r2SCAN+rVV10 gives an As1 La4 S3(001) slab [I4/mmm] (top layer La2AsS, then La2S2 and, on the other side, top layer La2S2, then La2AsS) a surface energy γ̄ (mean of top and bottom surfaces) of 0.81 J m-2 and a mean tensile surface stress averaged over in-plane directions of 1.2 N/m.

r²SCAN gives a Pt1 Ru5(0001) slab [P-62m] (top layer 3 Ru, then Ru2Pt and, on the other side, top layer Ru2Pt, then 3 Ru) a surface energy γ̄ (mean of top and bottom surfaces) of 2.67 J m-2 and a mean tensile surface stress averaged over in-plane directions of 4.3 N/m.

r2SCAN+rVV10 predicts that the (11-1) surface of AgAlTeSe [Cc] (ending in Se over Al and, on the other side, ending in Ag over Se) has a surface energy γ̄ (mean of top and bottom surfaces) of 0.50 J m-2 and a mean tensile surface stress averaged over in-plane directions of -0.2 N/m.

r²SCAN gives a kesterite Cu2BeSnSe4(110) slab (top layer Se, then CuSn and, on the other side, top layer Se, then CuBe) a surface energy γ̄ (mean of top and bottom surfaces) of 0.50 J m-2 and a mean tensile surface stress averaged over in-plane directions of 0.6 N/m.